At the r2SCAN level, Hf6Ir5Rh (No. 12) shows a unit-cell volume of 427.2 Å³ and a number of atoms in the cell of 24. At the r2SCAN level, AlBe4Pt (No. 187) shows a unit-cell volume of 65.94 Å³, a number of atoms in the cell of 6 and a volume per atom of 10.99 Å³.